compound; symmetry; theory; result
Sn5Se7; No. 12; LDA; "volume of the unit cell (24 atoms) 610.9 Å³; volume per atom 25.45 Å³"
Cd4ZnS4Te; Imm2; PBEsol; "cell volume 503.3 Å³; number of atoms in the cell 20"